With r2SCAN-L, we obtain for CsMgAgS2 in Cmme, orthorhombic a unit cell volume (20 atoms) of 547.0 Å³.